{"formula": "Ba3Sc2Te2O12", "sg": "Pn-3m", "case": "ion: Cu, by: interstitial, directions: 1", "xc": "r2SCAN (on a learned potential's structures, which DFT didn't relax again where its forces were small, with any size correction from that potential's own relaxations)", "migration barrier for interstitial Cu along the easiest path [eV]": 3.86}
{"formula": "Ca3Al2Te2O12", "sg": "I4_1/acd", "case": "ion: Cu, by: interstitial, directions: 1", "xc": "r2SCAN (on a learned potential's structures, which DFT didn't relax again where its forces were small, with any size correction from that potential's own relaxations)", "migration barrier for interstitial Cu along the easiest path [eV]": 4.06}